DFT results

At the DFT-PBEsol level, NaMgAs in P4/nmm shows a conventional cell volume of 136.7 Å³ and a number of formula units Z of 2. At the r2SCAN+rVV10 level, SrLa$_{5}$Te$_{8}$ in I$\bar{4}$ shows a conventional cell volume of 912.5 Å³ and a number of atoms in the cell of 28. According to OFR2, Li$_{5}$PTe in P4/mmm has a conventional cell volume of 117.3 Å³ and a number of atoms in the cell of 7. At the DFT-PBEsol level, Ba$_{2}$ZnAlGe$_{2}$ in P3m1 shows a conventional cell volume of 162.7 Å³, a number of formula units Z of 1 and a volume per atom of 27.11 Å³. At the DFT-HSE06 level, AgPt$_{2}$Se$_{3}$ in P$\bar{3}$m1 shows a conventional cell volume of 253.2 Å³, a number of atoms in the cell of 12 and a volume per atom of 21.10 Å³. According to DFT-PBEsol, CaPd$_{2}$Zn$_{3}$ in P6/mmm has a conventional cell volume (6 atoms) of 101.6 Å³. According to r2SCAN+rVV10, TlMoO$_{3}$ in Pm$\bar{3}$m has a conventional cell volume of 62.55 Å³ and a number of atoms in the cell of 5. At the DFT-r2SCAN level, GeSnC in Ima2 shows a conventional cell volume (Z = 4) of 214.8 Å³ and a volume per atom of 17.90 Å³. According to DFT-PBEsol, SiGa in I$\bar{4}$m2 has a conventional cell volume (4 atoms) of 66.95 Å³ and a volume per atom of 16.74 Å³. At the r2SCAN+rVV10 level, Y$_{2}$RuI$_{2}$ in P$\bar{3}$m1 shows a conventional cell volume of 152.7 Å³, a number of formula units Z of 1 and a volume per atom of 30.54 Å³. At the DFT-r2SCAN level, HgGaO$_{2}$ in C2/m shows a conventional cell volume (Z = 12) of 681.1 Å³. According to r2SCAN+D4, hexagonal GeSb$_{4}$Te$_{7}$ has a conventional cell volume (12 atoms) of 382.7 Å³ and a volume per atom of 31.89 Å³. According to DFT-r2SCAN, MnInAl$_{2}$ in Cmcm has a conventional cell volume (160 atoms) of 2786 Å³. According to r2SCAN+rVV10, Rb$_{2}$Bi$_{2}$Hf$_{3}$S$_{10}$ in C2/m has a conventional cell volume of 963.6 Å³ and a number of formula units Z of 2. At the DFT-PBEsol level, GaAlNAs in P3m1 shows a conventional cell volume of 64.24 Å³ and a number of formula units Z of 1. At the r2SCAN+rVV10 level, CdGa$_{2}$Bi$_{2}$Se in P6$_{3}$mc shows a conventional cell volume (Z = 2) of 365.8 Å³. At the DFT-PBEsol level, t-Te shows a conventional cell volume (3 atoms) of 96.28 Å³ and a volume per atom of 32.09 Å³. According to PET-OMat-S (machine-learned potential), Li$_{2}$NiTiS$_{4}$ in P2/m has a conventional cell volume of 127.5 Å³, a number of formula units Z of 1 and a volume per atom of 15.94 Å³. At the DFT (LDA) level, TaNbO$_{5}$ in Pmc2$_{1}$ shows a conventional cell volume (14 atoms) of 233.4 Å³. According to r2SCANh, BaSr7Ta16O48 in Cm has a conventional cell volume of 1904 Å³ and a number of formula units Z of 2. According to DFT-r2SCAN, HgGa2Se3 in Pmma has a conventional cell volume of 324.0 Å³ and a number of atoms in the cell of 12. According to mBEEF, CsRbAu$_{2}$Se$_{2}$ in Amm2 has a conventional cell volume of 447.7 Å³ and a number of formula units Z of 2. At the DFT-r2SCAN level, BaPd$_{2}$Sb$_{2}$ in P4/nmm shows a conventional cell volume (10 atoms) of 245.6 Å³. At the HSEsol+SOC level, WSn$_{2}$ in I4/mcm shows a conventional cell volume of 241.6 Å³ and a number of atoms in the cell of 12. According to rSCAN, HYO$_{2}$ in Pnma has a conventional cell volume (Z = 4) of 191.1 Å³. According to DFT (LDA), zinc-blende BeS in F$\bar{4}$3m has a conventional cell volume of 110.3 Å³ and a number of formula units Z of 4. According to HSEsol, RbK2Cd3Sb3 in R32, rhombohedral has a conventional cell volume (hexagonal axes) of 953.1 Å³, a number of formula units Z of 3 and a volume per atom of 35.30 Å³. At the DFT-r2SCAN level, GeSb2Se4 in I-4m2 shows a conventional cell volume (14 atoms) of 365.6 Å³. At the DFT-r2SCAN level, CaZr(BO3)2 in R-3 shows a conventional cell volume (hexagonal axes, Z = 3) of 340.5 Å³. According to rev-vdW-DF2, La3CuS5 in P63cm has a conventional cell volume (Z = 2) of 407.2 Å³ and a volume per atom of 22.62 Å³. According to r2SCAN+U+rVV10, PbTiO$_{2}$ in C2/m has a conventional cell volume (Z = 40) of 2619 Å³. According to HSE06+D3, InBrCl$_{2}$ in P1 has a conventional cell volume of 235.3 Å³ and a number of formula units Z of 2.